Calculated properties

With r2SCAN, we obtain for cubic PtIrMg2 (space group Fm-3m, cubic) a Fermi-level DOS projected onto Ir 5d orbitals (per eV per Ir atom) of 0.47 and a Fermi-level DOS projected onto Pt 5d orbitals (per eV per Pt atom) of 0.19.